r2SCAN+DMFT at 600 K with a fixed double counting run on gadolinium nickel boride (GdNi4B) (P6/mmm) finished: magnetic-ion character at the poorer band edge in DMFT, set to 0 if gapless or if a wide band determines the gap = 0.00 %, electronic heat capacity coefficient by DMFT = 5.10 mJ/(mol K²)
r²SCAN run on YPd4Ge2 (P42/mnm) finished: energy above the hull (EAH) = 20 meV/atom, cohesive energy (E_coh) = 4.78 eV/atom, total density of states (TDOS) at EF = 0.46 per eV per atom, band-structure Sommerfeld coefficient γ_band = 7.56 mJ/(mol K²), mass per unit volume = 9.19 g/cm^3
PBEsol+DMFT run on intermetallic Ti3Ag3Au (Cmmm) finished: electronic heat capacity coefficient = 23.198 mJ/(mol K²)
PBEsol, harmonic, at constant volume run on intermetallic BaPr2Cu2 (Cmmm), element: Ba finished: constant-volume heat capacity at 298 K (PBEsol, harmonic approximation) = 122.5 J/(mol K)
r²SCAN run on potassium magnesium zinc fluoride (K2MgZn3F12) (R-3m) finished: energy above the hull (EAH) = 47 meV/atom, cohesive energy (E_coh) = 3.64 eV/atom, total density of states (TDOS) at EF = 0.27 per eV per atom, band-structure Sommerfeld coefficient γ_band = 11.3 mJ/(mol K²), mass per unit volume = 3.28 g/cm^3
harmonic phonons in HSE06 (as a correction to r2SCAN's) run on lithium hafnium sulfide (Li2HfS3) (C2/m) finished: HSE06 vibrational entropy S_vib at 298 K = 169.8 J/(mol K), harmonic vibrational specific heat Cv at T = 298 K calculated with HSE06 = 135.6 J/(mol K), upper edge divided by lower edge of the lowest-frequency gap in the HSE06 phonon spectrum (set to 1 without a gap) = 1, ω_max(Γ) (HSE06, no LO-TO splitting) = 349 1/cm, largest imaginary phonon frequency (HSE06, given as negative, 0 if none) = 0 1/cm, minimum Γ-point optical mode frequency with the HSE06 hybrid functional (imaginary modes negative) = 65 1/cm
r²SCAN run on La2ScAg (P4mm) finished: energy above the hull (EAH) = 38 meV/atom, cohesive energy (E_coh) = 3.79 eV/atom, total density of states (TDOS) at EF = 0.86 per eV per atom, band-structure Sommerfeld coefficient γ_band = 8.12 mJ/(mol K²), mass per unit volume = 6.20 g/cm^3
r²SCAN run on Ba4La4Cu4O9(BO3)3 (Pmm2) finished: energy above the hull (EAH) = 76 meV/atom, cohesive energy (E_coh) = 5.95 eV/atom, total density of states (TDOS) at EF = 0.05 per eV per atom, band-structure Sommerfeld coefficient γ_band = 4.3 mJ/(mol K²), mass per unit volume = 5.88 g/cm^3
r²SCAN run on Y2ScSbO7 (Imma) finished: constant-volume heat capacity at 50 K = 29 J/(mol K), constant-volume heat capacity at 100 K = 85 J/(mol K), constant-volume heat capacity at 200 K = 167 J/(mol K), constant-volume heat capacity at 298 K = 210 J/(mol K), constant-volume heat capacity at 600 K = 254 J/(mol K), constant-volume heat capacity at 1000 K = 267 J/(mol K)
r2SCAN+rVV10 run on intermetallic Ba4ZnGa (P4/mmm) finished: energy above the hull (EAH) = 6 meV/atom, cohesive energy (E_coh) = 2.51 eV/atom, total density of states (TDOS) at EF = 0.63 per eV per atom, band-structure Sommerfeld coefficient γ_band = 8.94 mJ/(mol K²), mass per unit volume = 4.43 g/cm^3
PET-OMat, harmonic, at constant volume, on a structure that the potential relaxed and DFT didn't run on FeP3N6 (P43212) finished: MLIP harmonic CV(298 K) = 144 J/(mol K)
r²SCAN run on ScCoGe (Pnma) finished: constant-volume heat capacity at 50 K = 12.6 J/(mol K), constant-volume heat capacity at 100 K = 40.2 J/(mol K), constant-volume heat capacity at 200 K = 62.7 J/(mol K), constant-volume heat capacity at 298 K = 69.0 J/(mol K), constant-volume heat capacity at 600 K = 73.2 J/(mol K), constant-volume heat capacity at 1000 K = 74.4 J/(mol K)
PBEsol+DMFT run on CrCo5 (P1) finished: electronic heat capacity coefficient = 45.954 mJ/(mol K²)
r²SCAN run on CaLa2Rh9 (R-3m) finished: energy above the hull (EAH) = 28 meV/atom, cohesive energy (E_coh) = 5.36 eV/atom, total density of states (TDOS) at EF = 1.01 per eV per atom, band-structure Sommerfeld coefficient γ_band = 28.6 mJ/(mol K²), mass per unit volume = 9.64 g/cm^3
PBEsol+DMFT run on manganese gallium silicide (Mn2Ga2Si) (P-3m1), -3% (0001) biaxial strain, out-of-plane dimension fixed finished: electronic heat capacity coefficient = 47.685 mJ/(mol K²)
r²SCAN run on titanium tin antimonide (Ti12SnSb3) (Pmmm) finished: energy above the hull (EAH) = 3 meV/atom, cohesive energy (E_coh) = 4.61 eV/atom, total density of states (TDOS) at EF = 0.86 per eV per atom, band-structure Sommerfeld coefficient γ_band = 32.5 mJ/(mol K²), mass per unit volume = 6.12 g/cm^3, formation energy with SOC = -0.415 eV/atom